DFT results

According to DFT-r2SCAN, LuCu6O8Br [Fm-3m] has a total magnetic moment per atom of 0.1 Bohr magnetons per atom.

According to DFT-r2SCAN, Gd2CuGa3 [P3m1] has a main component Vzz of the EFG tensor at Cu of 5.03 ×10²¹ V/m², a copper electric field gradient (EFG) asymmetry parameter of 0.02, a Cu quadrupolar coupling constant CQ (absolute value) of 26.8 MHz and a max. NQR freq. (Cu) of 13.4 MHz.

According to r2SCAN+rVV10, Si2H2S3 [P-421c] has an average net Bader charge per Si atom of 2.70 e, an average net Bader charge per H atom of -0.64 e and an average net Bader charge per S atom of -1.37 e.

According to DFT-r2SCAN, SnB₂O₃F₂ [P31m, #157] (remark: signs depend on the cell's orientation) has a piezoelectric strain coefficient d11 of -1.2 pC/N, a piezoelectric strain coefficient d15 of 22.3 pC/N, a piezoelectric strain coefficient d31 of 1.5 pC/N and a piezoelectric strain coefficient d33 of 23.0 pC/N.